Calculated properties

With DFT-r2SCAN, we obtain for interstitial C in amorphous InGaZnO4 (mean over sites) (remark: the same calculation in HSE06 failed its lab check; a learned potential made the glass) a (2+/0) level relative to the valence band maximum of 1.92 eV. With r2SCAN with HSE06 band edges, we obtain for Mg on Cu's site in AgCuS in Pnma (remark: further charges may be stable) a (+/−) level relative to the valence band maximum of 1.07 eV and a (+/−) level's depth below the conduction band minimum of 0.15 eV.